Computed values

crystal, symmetry, system, method, remark, result
Fe2Pd8Te, C2/m, -, r²SCAN, -, mean Bader charge (Fe) 0.83 e; mean Bader charge (Pd) -0.24 e; mean Bader charge (Te) 0.30 e
ilmenite cadmium metastannate, -, uniaxial [11-20] strain of -1.5%, GGA-PBEsol, -, lowest optical phonon at the zone centre (negative if imaginary) 102.8 cm⁻¹
amorphous tin germanium zinc oxide (Sn0.63Ge0.27Zn0.1O1.9), -, -, r²SCAN+rVV10, a learned potential made the glass, electronic dielectric constant 4.07; static dielectric constant 14.3
Ag5Sn, -, "(010)-oriented slab, film thickness ~9 Å, {110}-oriented with respect to the parent cubic axes, In in place of the outermost Ag", GGA-PBEsol, doubtful, density of states within about 0.2 eV of the Fermi level 0.316 states/eV per atom
KAtCl4, I4/mcm, -, r²SCAN+rVV10, -, field gradient Vzz (K) 0.63 ×10²¹ V/m²; field gradient's asymmetry (K) 0.00; quadrupole coupling size (K) 0.920 MHz; highest NQR line (K) 0.460 MHz; field gradient Vzz (At) -418 ×10²¹ V/m²; field gradient's asymmetry (At) 0.00
TaPt, P4/nmm, +1.5% biaxial strain in the (100) plane, optB88-vdW, -, volume 17.1 Å³ per atom
Cmc21 Bi2GeO5(100) on P31c Si3N4(10-10), -, -, r²SCAN+rVV10, -, work of separation 3.54 J/m²; shortest distance across 1.62 Å; interface dipole -1.35 eV
Bi3AuO6, Cmc21, -, r²SCAN + SOC, -, valence spin splitting 49 meV; valence spin splitting coefficient α 0.42 eV Å; conduction spin splitting 6 meV; conduction spin splitting coefficient α 0.21 eV Å
TaPt6Al, P4/mmm, -, GGA-PBEsol, -, density 19.05 g/cm³; mean distance to the nearest neighbour 2.761 Å; lattice constant a 3.923 Å; lattice constant c 7.807 Å; mean distance from the Pt site to its 12 nearest neighbours 2.770 Å
TiMo3Mn2B4, Amm2, -, r²SCAN, -, mean Bader basin volume (Ti) 8.6 Å³; mean Bader basin volume (Mo) 13.0 Å³; mean Bader basin volume (Mn) 10.6 Å³; mean Bader basin volume (B) 9.4 Å³
La3Ni6Zn5, Immm, -, r²SCAN, -, "electrons per atom (filled shells, Zn 3d) 9.9; band centre from the Fermi level (filled shells, Zn 3d) -7.30 eV"
vacancy-ordered double perovskite cesium hexabromoplatinate, -, -, MACE-MPA-0 (machine-learned potential), -, volume 38.0 Å³ per atom